* PtSnS2Te2 (space group Pm): MACE-MPA-0+D3(BJ) (machine-learned potential) shear modulus (Hill average) 21.02 GPa, Young's modulus (Hill average) 56.01 GPa, Poisson's ratio (Hill average) 0.332
* Al4InN5 (space group R-3m): PBEsol shear modulus (Hill average) 179.0 GPa, Young's modulus (Hill average) 430.9 GPa, elastic constant C11 516.7 GPa, elastic constant C12 127.8 GPa, elastic constant C13 76.65 GPa
* Hg3Cd2Te5 (space group R3m): Stillinger-Weber (force field) shear modulus (Hill average) 16.51 GPa, Young's modulus (Hill average) 43.85 GPa, elastic constant C11 66.61 GPa, elastic constant C12 31.53 GPa, elastic constant C13 29.20 GPa, elastic constant C33 68.79 GPa
* NaMg2GaO4 (space group I-42m): PBEsol shear modulus (Hill average) 31.79 GPa, Young's modulus (Hill average) 85.80 GPa, elastic constant C11 166.8 GPa, elastic constant C12 81.82 GPa, elastic constant C13 96.29 GPa
* Ba2Ag6In (space group P-3m1): PET-MAD-S 1.6 (machine-learned potential) shear modulus (Hill average) 11.68 GPa, Young's modulus (Hill average) 32.31 GPa, elastic constant C11 55.48 GPa, elastic constant C12 35.87 GPa, elastic constant C13 43.43 GPa, elastic constant C33 66.04 GPa
* TaB (space group Pnma): PET-MAD-S 1.6 (machine-learned potential) shear modulus (Hill average) 206.5 GPa, Young's modulus (Hill average) 484.7 GPa, Poisson's ratio (Hill average) 0.173, longitudinal speed of sound in a polycrystal 6.073 km/s, transverse speed of sound in a polycrystal 3.817 km/s, elastic Debye temperature 558.7 K
* La2Ba2O2Se2S (space group C2/m): HSE06 shear modulus (Hill average) 22.97 GPa, Young's modulus (Hill average) 58.93 GPa, highest zone-centre vibration of the computed cell 531.9 cm⁻¹, energy of mixing from Ba2La2O2S3 and Ba2La2O2Se3 in the C2/m structure -13.69 meV/atom, Poisson's ratio (Hill average) 0.283, longitudinal speed of sound in a polycrystal 3.797 km/s
* K2GeH6 (space group P-3m1): PET-OMat-S+D3(BJ) (machine-learned potential) shear modulus (Hill average) 15.79 GPa, Young's modulus (Hill average) 38.05 GPa, elastic constant C11 49.57 GPa, elastic constant C12 10.69 GPa, elastic constant C13 9.36 GPa, elastic constant C33 37.49 GPa
* PbLa2BaO6 (space group R-3): MACE-MPA-0 (machine-learned potential) shear modulus (Hill average) 37.30 GPa, Young's modulus (Hill average) 97.04 GPa, elastic constant C11 171.5 GPa, elastic constant C12 78.92 GPa, elastic constant C13 34.13 GPa, elastic constant C33 119.6 GPa
* LaO2 (space group Fm-3m): PBEsol (remark: doubtful: the cell is unstable against strain in DFT) shear modulus (Hill average) 23.79 GPa, Young's modulus (Hill average) 67.13 GPa, elastic constant C11 133.7 GPa, elastic constant C12 121.2 GPa, elastic constant C44 52.95 GPa, Poisson's ratio (Hill average) 0.411
* HgTa2O6 (space group P42/mnm): MACE-MPA-0 (machine-learned potential) shear modulus (Hill average) 65.54 GPa, Young's modulus (Hill average) 175.1 GPa, elastic constant C11 241.6 GPa, elastic constant C12 140.1 GPa, elastic constant C13 137.0 GPa, elastic constant C33 299.3 GPa
* Zr3CrSi4C8 (space group P1): SevenNet-l3i5 (machine-learned potential) shear modulus (Hill average) 59.85 GPa, Young's modulus (Hill average) 161.7 GPa, Poisson's ratio (Hill average) 0.351, longitudinal speed of sound in a polycrystal 7.662 km/s, transverse speed of sound in a polycrystal 3.670 km/s, elastic Debye temperature 529.8 K
* Rh2FeTi3 (space group P4/mmm): PET-OMat-S (machine-learned potential) shear modulus (Hill average) 60.02 GPa, Young's modulus (Hill average) 162.1 GPa, elastic constant C11 281.7 GPa, elastic constant C12 115.0 GPa, elastic constant C13 143.9 GPa, elastic constant C33 250.1 GPa
* TaLaMg2Se6 (space group R-3): PET-OMat-S (machine-learned potential) shear modulus (Hill average) 24.30 GPa, Young's modulus (Hill average) 62.66 GPa, elastic constant C11 73.95 GPa, elastic constant C12 30.01 GPa, elastic constant C13 38.06 GPa, elastic constant C33 90.24 GPa
* Mn3Co4Pd (space group P-4m2): PET-OMat-S (machine-learned potential) shear modulus (Hill average) 78.75 GPa, Young's modulus (Hill average) 201.2 GPa, elastic constant C11 204.7 GPa, elastic constant C12 131.0 GPa, elastic constant C13 108.7 GPa, elastic constant C33 251.0 GPa
* Ca3SnPb2Te6 (space group C2/m): PET-OMat-S (machine-learned potential) shear modulus (Hill average) 21.66 GPa, Young's modulus (Hill average) 55.06 GPa, highest zone-centre vibration of the computed cell 150.4 cm⁻¹, energy of mixing from CaSnTe2 and CaPbTe2 in the P4/mmm structure -0.617 meV/atom, Poisson's ratio (Hill average) 0.271, longitudinal speed of sound in a polycrystal 3.443 km/s
* Zr2HfY (space group Cmmm): PET-MAD-S 1.6 (machine-learned potential) shear modulus (Hill average) 27.60 GPa, Young's modulus (Hill average) 72.28 GPa, Poisson's ratio (Hill average) 0.310, longitudinal speed of sound in a polycrystal 3.642 km/s, transverse speed of sound in a polycrystal 1.912 km/s, elastic Debye temperature 218.5 K
* Ga3InSb4 (space group I-42m): LDA shear modulus (Hill average) 29.79 GPa, Young's modulus (Hill average) 75.34 GPa, elastic constant C11 81.44 GPa, elastic constant C12 39.43 GPa, elastic constant C13 39.29 GPa, elastic constant C33 80.69 GPa
* PbGeBr4 (space group C2/m): rVV10 shear modulus (Hill average) 8.93 GPa, Young's modulus (Hill average) 23.26 GPa, energy relative to the C2 structure 1.16 meV/atom, Poisson's ratio (Hill average) 0.303
* LiHg2TlTe4 (space group I-42m): SG4 shear modulus (Hill average) 10.39 GPa, Young's modulus (Hill average) 27.98 GPa, elastic constant C11 37.97 GPa, elastic constant C12 26.27 GPa, elastic constant C13 26.19 GPa
* SnLiNO (space group Pmmn): PBEsol shear modulus (Hill average) 74.89 GPa, Young's modulus (Hill average) 184.5 GPa, Poisson's ratio (Hill average) 0.232, longitudinal speed of sound in a polycrystal 5.952 km/s, transverse speed of sound in a polycrystal 3.517 km/s
* TiAu2Sn (space group P4/mmm): PET-OMAD-S (machine-learned potential) shear modulus (Hill average) 35.30 GPa, Young's modulus (Hill average) 96.91 GPa, elastic constant C11 160.6 GPa, elastic constant C12 99.34 GPa, elastic constant C13 115.3 GPa, elastic constant C33 162.9 GPa
* RuZr6TeSe (space group P-6): PET-OMat-S (machine-learned potential) shear modulus (Hill average) 43.60 GPa, Young's modulus (Hill average) 115.4 GPa, highest zone-centre vibration of the computed cell 214.6 cm⁻¹, energy of mixing from Zr6RuTe2 and Zr6RuSe2 in the P-62m structure -0.050 meV/atom, Poisson's ratio (Hill average) 0.323, longitudinal speed of sound in a polycrystal 4.703 km/s
* Ga2Cu2Se3S (space group C2): r2SCAN shear modulus (Hill average) 33.58 GPa, Young's modulus (Hill average) 87.42 GPa, highest zone-centre vibration of the computed cell 327.8 cm⁻¹, energy of mixing from CuGaSe2 and CuGaS2 in the I-42d structure 4.149 meV/atom, Poisson's ratio (Hill average) 0.302, longitudinal speed of sound in a polycrystal 4.725 km/s
* Ce3CrN (space group Pm-3m): MACE-MPA-0 (machine-learned potential) shear modulus (Hill average) 31.57 GPa, Young's modulus (Hill average) 81.66 GPa, elastic constant C11 112.9 GPa, elastic constant C12 42.38 GPa, elastic constant C44 29.31 GPa, Poisson's ratio (Hill average) 0.293
* Ni3Pt2Pd3Fe8 (space group Amm2): SevenNet-0 (machine-learned potential) shear modulus (Hill average) 32.08 GPa, Young's modulus (Hill average) 88.23 GPa, Poisson's ratio (Hill average) 0.375, longitudinal speed of sound in a polycrystal 3.874 km/s, transverse speed of sound in a polycrystal 1.732 km/s, elastic Debye temperature 247.9 K
* LiCsS (space group P-6m2): PBEsol shear modulus (Hill average) 16.03 GPa, Young's modulus (Hill average) 39.95 GPa, elastic constant C11 50.69 GPa, elastic constant C12 17.84 GPa, elastic constant C13 11.51 GPa
* Pb3STeSe (space group C2/m): r2SCAN shear modulus (Hill average) 26.93 GPa, Young's modulus (Hill average) 68.24 GPa, highest zone-centre vibration of the computed cell 189.4 cm⁻¹, energy of mixing from Pb3STe2 and Pb3SSe2 in the P-3m1 structure 13.99 meV/atom, Poisson's ratio (Hill average) 0.267, longitudinal speed of sound in a polycrystal 3.279 km/s
* Ba2OPo (space group P4/nmm): PET-MAD-S 1.6 (machine-learned potential) shear modulus (Hill average) 23.98 GPa, Young's modulus (Hill average) 59.87 GPa, elastic constant C11 66.26 GPa, elastic constant C12 42.84 GPa, elastic constant C13 14.34 GPa, elastic constant C33 82.03 GPa
* La2CN2O2 (space group P-3m1): PBEsol shear modulus (Hill average) 23.06 GPa, Young's modulus (Hill average) 64.52 GPa, elastic constant C11 162.8 GPa, elastic constant C12 77.65 GPa, elastic constant C13 76.31 GPa
* 4H-SiC (space group P63mc), started as P63mc: PET-OMAD-S (machine-learned potential) shear modulus (Hill average) 176.9 GPa, Young's modulus (Hill average) 415.5 GPa, elastic constant C11 474.1 GPa, elastic constant C12 111.9 GPa, elastic constant C13 53.33 GPa, elastic constant C33 530.9 GPa; vs measured: Young's modulus 440 GPa (4-layer polytype, ceramic, mixed 4H/6H, powder with 0.22 wt% O, 3.19 g/cm3), C11 502 GPa (hexagonal (4H, 6H), single crystal, one value given for both 4H and 6H), C12 95 GPa (hexagonal (4H, 6H), single crystal, one value given for both 4H and 6H), C13 52 GPa (4H, 300 K), C33 565 GPa (hexagonal (4H, 6H), single crystal, one value given for both 4H and 6H); SiC (phase not stated): shear modulus 179 GPa (ceramic, armour-grade tile, density 3.152 g/cm3, ultrasonic)
* Pb4SSe2Te (space group P4/mmm): MACE-MPA-0 (machine-learned potential) shear modulus (Hill average) 20.12 GPa, Young's modulus (Hill average) 52.10 GPa, elastic constant C11 68.38 GPa, elastic constant C12 40.23 GPa, elastic constant C13 17.03 GPa, elastic constant C33 94.89 GPa